First-principles data

crystal & symmetry & method & energy released on reaction with solid S (RPA) [eV per S atom] \\
\hline
HfCo2Si2 & I4/mmm & the RPA on a reaction (on r2SCAN's orbitals) & 1.96 \\